DFT results

At the DFT-r2SCAN level, a (001)-oriented surface of Er2RhSi3 (space group Fddd, No. 70) shows a workfunction of 2.3 eV.
According to DFT-r2SCAN, a (112)-oriented surface of PrCuAl3 (space group I4mm, No. 107) (Al-terminated, with PrAl2 beneath) has a workfunction of 4.0 eV.
According to DFT-PBEsol, the (11-20) surface of LiYbPb (space group P-6m2) (7.3 Å film) has a workfunction of 3.6 eV.
According to DFT-r2SCAN, a (110)-oriented surface of Sr5Nb5O17 (space group Pnnm, No. 58) (terminated by O (out of NbO), with O, O (out of SrO2), Nb2O3 (out of Nb2O4), Sr2O (out of Sr2O2) and Nb2O4 beneath) has a workfunction of 3.4 eV.
At the DFT-r2SCAN level, a (11-20)-oriented surface of Ni2Ta9S6 (space group P-62m, No. 189) (terminated by half a layer of S, with TaS (out of Ta2S), 2 Ta, half a layer of S and Ta beneath) shows a workfunction of 4.2 eV.
At the DFT (LDA) level, a 2D form of RuS (space group P4/nmm, No. 129) (4 monolayers) shows a workfunction of 5.0 eV.
At the DFT-r2SCAN level, the (210) surface of Ta2NbB2 (space group P4/mbm) shows a workfunction of 4.4 eV.
At the r2SCAN+D3(BJ) level, a (100)-oriented surface of ScTiN (space group Pnma, No. 62) (thickness t = 5.3 Å) (remark: doubtful: the cells may differ in a second way, such as a distortion that only some of them made, so their differences needn't come from the stated change) shows a workfunction of 3.3 eV.
At the DFT (LDA) level, a (10-10) film of Ca2YGa6 (about 13 Å thick ({11-20} on the underlying hexagonal axes)) shows a workfunction of 4.2 eV.
According to r2SCAN+rVV10, the (10-14) surface of 3R-CaSi2 (space group R-3m) has a workfunction of 3.3 eV.
At the DFT-r2SCAN level, the (0001) surface of MnNb3Se6 (space group P6322) (ending in half a plane of Mn over 3 Se) shows a workfunction of 4.0 eV.
At the DFT-r2SCAN level, a (10-10)-oriented surface of LuCuSi (space group P63/mmc, No. 194) (CuSi-terminated, with CuSi beneath) shows a workfunction of 4.8 eV.